Computed values

cubic perovskite calcium tin oxide | DFT (r2SCAN) | conventional cell volume (5 atoms) 64.80 Å³ | volume per atom 12.96 Å³